r2SCAN+rVV10 predicts that Y3As2 [P-3m1, #164] has an E_above_hull of 72 meV per atom, a cohesive energy of 5.22 eV atom⁻¹, a DOS at the Fermi level of 0.44 per eV per atom, a band-structure Sommerfeld coefficient γ_band of 5.25 mJ/(mol K²) and a density of 5.07 g/cm3.
r2SCAN+rVV10 predicts that La4P3 [R-3m] has an E_above_hull of 37 meV per atom, a cohesive energy of 5.47 eV atom⁻¹, a DOS at the Fermi level of 0.43 per eV per atom, a band-structure Sommerfeld coefficient γ_band of 7.00 mJ/(mol K²) and a density of 5.01 g/cm3.
DFT-r2SCAN gives YCu3As2 [P-3m1] an E_above_hull of 65 meV per atom, a cohesive energy of 4.15 eV atom⁻¹, a DOS at the Fermi level of 0.04 per eV per atom, a band-structure Sommerfeld coefficient γ_band of 0.60 mJ/(mol K²) and a density of 7.33 g/cm3.
DFT-r2SCAN predicts that HfCuAs2 [P4/nmm, #129] has an E_above_hull of 79 meV per atom, a cohesive energy of 4.55 eV atom⁻¹, a DOS at the Fermi level of 0.36 per eV per atom, a band-structure Sommerfeld coefficient γ_band of 3.40 mJ/(mol K²), a density of 9.75 g/cm3 and a heat of formation with spin-orbit effects included of -0.549 eV atom⁻¹.